Computed values

AgCu2AsS4 (I-42m, no. 121)
functional: r2SCAN meta-GGA
mean on site force constant (Ag): 49 N/m
mean on site force constant (Cu): 59 N/m
mean on site force constant (As): 231 N/m
mean on site force constant (S): 130 N/m

YAgCr2O8 (I-4, no. 82)
functional: r2SCAN meta-GGA
mean on site force constant (Ag): 55 N/m
mean on site force constant (Y): 144 N/m
mean on site force constant (Cr): 907 N/m
mean on site force constant (O): 247 N/m

Mg2MnAl3S8 (R-3m)
functional: r2SCAN meta-GGA
mean on site force constant (Mg): 116 N/m
mean on site force constant (Mn): 140 N/m
mean on site force constant (Al): 128 N/m
mean on site force constant (S): 136 N/m

L21 Co2FeGa
functional: r2SCAN meta-GGA
mean on site force constant (Co): 182 N/m
mean on site force constant (Fe): 178 N/m
mean on site force constant (Ga): 177 N/m

Y2CuB4O10 (P21/c)
functional: r2SCAN meta-GGA
mean on site force constant (Y): 250 N/m
mean on site force constant (Cu): 224 N/m
mean on site force constant (B): 468 N/m
mean on site force constant (O): 340 N/m

Pb3(PO4)2 (C2/c)
functional: r2SCAN meta-GGA
mean on site force constant (Pb): 99 N/m
mean on site force constant (P): 947 N/m
mean on site force constant (O): 294 N/m

ordered CaTe0.8S0.2 (Immm, no. 71)
functional: r2SCAN+rVV10
mean on site force constant (Ca): 68 N/m
mean on site force constant (Te): 82 N/m
mean on site force constant (S): 59 N/m

Ba2YAlS5 (Cmc21)
functional: r2SCAN+rVV10
mean on site force constant (Ba): 81 N/m
mean on site force constant (Y): 148 N/m
mean on site force constant (Al): 182 N/m
mean on site force constant (S): 107 N/m

PdTiTeO6 (P-31c, no. 163)
functional: r2SCAN meta-GGA
mean on site force constant (Pd): 149 N/m
mean on site force constant (Ti): 324 N/m
mean on site force constant (Te): 693 N/m
mean on site force constant (O): 228 N/m

CaTi2O4 (Cmcm)
functional: r2SCAN+U
mean on site force constant (Ca): 155 N/m
mean on site force constant (Ti): 263 N/m
mean on site force constant (O): 185 N/m

BaAg2F8 (I-4)
functional: r2SCAN meta-GGA
mean on site force constant (Ag): 501 N/m
mean on site force constant (Ba): 89 N/m
mean on site force constant (F): 126 N/m

Ti4SiN3 (P63/mmc, no. 194)
functional: r2SCAN meta-GGA
mean on site force constant (Ti): 223 N/m
mean on site force constant (Si): 114 N/m
mean on site force constant (N): 245 N/m

BaAgScSe3 (P21/m, no. 11)
functional: r2SCAN+rVV10
mean on site force constant (Ag): 67 N/m
mean on site force constant (Ba): 67 N/m
mean on site force constant (Sc): 101 N/m
mean on site force constant (Se): 93 N/m

CaV2(PO4)3 (C2)
functional: r2SCAN+U
mean on site force constant (Ca): 110 N/m
mean on site force constant (V): 372 N/m
mean on site force constant (P): 960 N/m
mean on site force constant (O): 340 N/m

In2(HPO3)3 (P63/m, no. 176)
functional: r2SCAN meta-GGA
mean on site force constant (In): 286 N/m
mean on site force constant (H): 159 N/m
mean on site force constant (P): 982 N/m
mean on site force constant (O): 351 N/m

HfTeSe (C2/m)
functional: r2SCAN+rVV10
mean on site force constant (Hf): 140 N/m
mean on site force constant (Te): 107 N/m
mean on site force constant (Se): 120 N/m

Co2FeF6 (P42/mnm, no. 136)
functional: r2SCAN+U
mean on site force constant (Co): 208 N/m
mean on site force constant (Fe): 194 N/m
mean on site force constant (F): 113 N/m

Zr2SbP (P63/mmc)
functional: r2SCAN meta-GGA
mean on site force constant (Zr): 168 N/m
mean on site force constant (Sb): 146 N/m
mean on site force constant (P): 213 N/m

KYGeS4 (P21, no. 4)
functional: r2SCAN+rVV10
mean on site force constant (K): 25 N/m
mean on site force constant (Y): 122 N/m
mean on site force constant (Ge): 287 N/m
mean on site force constant (S): 129 N/m

Cu2Mg(PO4)2 (P1, no. 1)
functional: r2SCAN meta-GGA
mean on site force constant (Cu): 196 N/m
mean on site force constant (Mg): 173 N/m
mean on site force constant (P): 977 N/m
mean on site force constant (O): 348 N/m

RbNbO3 (P-1)
functional: r2SCAN meta-GGA
mean on site force constant (Rb): 39 N/m
mean on site force constant (Nb): 568 N/m
mean on site force constant (O): 216 N/m

C18H20MnN4O8 (P-1, no. 2)
functional: r2SCAN+rVV10
mean on site force constant (N): 680 N/m
mean on site force constant (H): 234 N/m
mean on site force constant (Mn): 146 N/m
mean on site force constant (C): 834 N/m
mean on site force constant (O): 451 N/m

Ba2Nb5O9 (P4/mmm)
functional: r2SCAN meta-GGA
mean on site force constant (Ba): 92 N/m
mean on site force constant (Nb): 325 N/m
mean on site force constant (O): 177 N/m

BaAu2(SO4)4 (C2/m, no. 12)
functional: r2SCAN meta-GGA
mean on site force constant (Ba): 92 N/m
mean on site force constant (Au): 469 N/m
mean on site force constant (S): 1188 N/m
mean on site force constant (O): 373 N/m